First-principles data

At the DFT-r2SCAN level, Rb2LiAlH6 [P-3m1] shows a total magnetic moment of 0.00 μB/formula unit. At the LAK level, Li2HfVO4 [No. 123] (remark: another spin order may be lower) shows a net magnetic moment of 2.47 μB/formula unit. At the r2SCAN+rVV10 level, In2GeI8 [No. 12] shows a magnetic moment per formula unit of 0.00 μB. According to PBE+D3(BJ), MnC2O6 [No. 14] has a magnetic moment per formula unit of 3.00 μB. At the vdW-DF2 level, Ni6FeSb [No. 65] (remark: another spin order may be lower) shows a magnetic moment per formula unit of 4.24 μB. According to r2SCAN+U, SrFeO3 [No. 166] has a magnetic moment per formula unit of 0.00 μB. At the DFT-r2SCAN level, MgNi3Be2 [No. 191] shows a magnetic moment of 0.00 μB per formula unit. According to r2SCAN+U, Li11Mn13O32 [No. 12] (remark: the magnetic order is undecided) has a magnetic moment per formula unit of 38.00 μB.